Simulation summary

Compound & Space group & Theory & Result \\
\hline
Al2GaIn3As6 & C222 & SevenNet-l3i5 (machine-learned potential) & cell volume 638.3 Å³; number of atoms in the cell 24 \\
Cd2Cu2Ba3As4 & P-3m1 & r2SCAN meta-GGA & cell volume 288.9 Å³; number of atoms in the cell 11 \\
Be2RaAs2 & I4/mmm & r2SCAN meta-GGA & cell volume (10 atoms) 207.3 Å³ \\
AlB2-type ZrB2 & P6/mmm & PET-OMAD-S (machine-learned potential) & cell volume 30.23 Å³; number of formula units Z 1 \\
TiMnRb2S4 & Fddd & r2SCAN+rVV10 & cell volume 1809 Å³; number of formula units Z 8 \\
Hf3N & P6_322 & r2SCAN meta-GGA & cell volume 139.0 Å³; number of atoms in the cell 8; volume per atom 17.37 Å³ \\
Al3NO3 & R-3m & r2SCAN+rVV10 & cell volume (hexagonal axes) 379.7 Å³; number of formula units Z 6; volume per atom 9.040 Å³ \\
SnZnPSb & I2_12_12_1 & DFT (PBEsol) & cell volume 420.3 Å³; number of formula units Z 4 \\
Zn4CsAs2P & P4/mmm & r2SCAN meta-GGA & cell volume 180.5 Å³; number of formula units Z 1; volume per atom 22.56 Å³ \\
PtTiSi & P-62m & r2SCAN meta-GGA & cell volume (Z = 3) 133.3 Å³ \\
AlPdAg7 & Imm2 & MACE-MPA-0 (machine-learned potential) & cell volume (18 atoms) 311.9 Å³; volume per atom 17.33 Å³ \\
InNb2Hf & P4/mmm & DFT (PBEsol) & cell volume (4 atoms) 75.95 Å³; volume per atom 18.99 Å³ \\
Ti3Ta5C4 & P3m1 & r2SCAN meta-GGA & cell volume (12 atoms) 161.4 Å³; volume per atom 13.45 Å³ \\
cubic Ti2C & - & r2SCAN+SOC & cell volume 640.7 Å³; number of formula units Z 16; volume per atom 13.35 Å³ \\
MnF6 & P-1 & r2SCAN+U+rVV10 & cell volume 84.07 Å³; number of atoms in the cell 7; volume per atom 12.01 Å³ \\
MnZnGd2O6 & P2_1/c & DFT (PBE) & cell volume (Z = 2) 230.8 Å³; volume per atom 11.54 Å³ \\
NbCu3O4 & C2/c & r2SCAN meta-GGA & cell volume 416.3 Å³; number of atoms in the cell 32 \\
Hg4SSe2Te & R3m & DFT (PBEsol) & cell volume (hexagonal axes) 702.8 Å³; number of formula units Z 3 \\
HgRb2O2 & I4/mmm & r2SCAN meta-GGA & cell volume 243.7 Å³; number of atoms in the cell 10 \\
WInAl5O12 & P1 & DFT (PBE) & cell volume 189.1 Å³; number of formula units Z 1 \\
RhMnBiSe4 & P2/c & r2SCAN+rVV10 & cell volume 315.0 Å³; number of atoms in the cell 14 \\
BaLaCrTcO6 & F-43m & r2SCAN meta-GGA & cell volume 496.0 Å³; number of formula units Z 4 \\
HfW3O8 & P2/m & PET-OMAD-S (machine-learned potential) & cell volume (Z = 1) 136.7 Å³; volume per atom 11.39 Å³ \\
NbLuGe4 & Amm2 & PET-OMAD-S (machine-learned potential) & cell volume 212.2 Å³; number of formula units Z 2; volume per atom 17.68 Å³ \\
TiZrPb2O6 & P4mm & DFT (PBE) & cell volume (10 atoms) 143.5 Å³ \\
CuScY & P4/nmm & r2SCAN+D3(BJ) & cell volume (6 atoms) 133.2 Å³ \\
PbLi2NAs & P4/mmm & PET-OMAD-S (machine-learned potential) & cell volume (5 atoms) 79.94 Å³ \\
KCsS & P4/nmm & r2SCAN+D3(BJ) & cell volume (6 atoms) 210.5 Å³; volume per atom 35.09 Å³ \\
Ga3AgAs2Se2 & P-4m2 & MS0 & cell volume (8 atoms) 190.9 Å³ \\
Sr4SbAsBr2 & I-4m2 & AM05 & cell volume 546.7 Å³; number of atoms in the cell 16 \\
LiSe8 & Cm & r2SCAN meta-GGA & cell volume (Z = 2) 553.4 Å³ \\
MgYZn & P-62m & DFT (PBEsol) & cell volume 197.3 Å³; number of formula units Z 3 \\